Simulation summary

Compound & Space group & Method & Remark & Result \\
\hline
calcium hafnium sulfide (Ca6HfS8) & Fm-3m & r²SCAN & - & G 37.8 GPa; Young's modulus 92.3 GPa; Poisson ratio (ν) 0.22; volumetric mass density 3.11 g/cc; bulk modulus 55.1 GPa; AU 0.18 \\
Nd2Mn3Cu9As7 & P-6 & r2SCAN+DMFT at 600 K with a fixed double counting, paramagnetic & 4f levels left out; 4f moments left out & DMFT-calculated electronic gap of the paramagnet 0.0 eV; highest DMFT-calculated instantaneous local moment along the quantization axis 3.97 μB; largest long-time local moment (z component, paramagnetic DMFT) 3.88 μB \\